crystal; space group; functional; refractive index anisotropy (Δn); n
NbNaO₂; P6₃/mmc, #194; r²SCANh, of the electrons alone, at long wavelengths; 1.332; 2.755
corundum-type rhodium sesquioxide; -; PBE0, of the electrons alone, at long wavelengths; 0.146; 2.909
Nb₃IrGa₂O₁₂; P2₁/c, #14; r²SCAN, of the electrons alone, at long wavelengths; 0.249; 2.634
Rb3PO4; Pnma; r²SCAN, of the electrons alone, at long wavelengths; 0.005; 1.556
WLa₂O₆; P31c, #159; r²SCANh, of the electrons alone, at long wavelengths; 0.136; 2.178
Ga₂GeS; I4̄2d, #122; r²SCANh, of the electrons alone, at long wavelengths; 0.130; 3.202
ZnMg₃S₄; P4̄3m, #215; r²SCAN, of the electrons alone, at long wavelengths; 0.000; 2.033
Ti₄Li₂O₉; P3̄c1, #165; r²SCANh, of the electrons alone, at long wavelengths; 0.115; 2.242
calcium scandium oxide; Pnma, #62; r²SCAN0, of the electrons alone, at long wavelengths; 0.060; 1.935
AgHoTe₂; P4̄2₁m, #113; HSEsol, of the electrons alone, at long wavelengths; 0.131; 3.092
HgAg₂SiSeS₃; Pc, #7; r²SCANh, of the electrons alone, at long wavelengths; 0.141; 2.537
ZnBa₂O₃; C2/c, #15; r²SCANh, of the electrons alone, at long wavelengths; 0.043; 1.958
BiTmSr₂O₆; P2₁/c, #14; r²SCANh, of the electrons alone, at long wavelengths; 0.009; 1.987
xenotime-type lutetium orthoarsenate; -; HSE06, of the electrons alone, at long wavelengths; 0.114; 1.800
stoiberite (V₂Cu₅O₁₀); -; HSE06, on the structure from r²SCAN+U, of the electrons alone, at long wavelengths; 0.142; 2.143